Simulation summary

- CaO₆PdTe (P3̄1c, No. 163), temp. 300 K: DFT-r2SCAN cubic force at classical thermal amplitudes (% of harmonic) 13, percent 4-phonon contribution to τ⁻¹ of heat-carrying phonons 4, percentage contribution of tunneling to thermal conductivity 2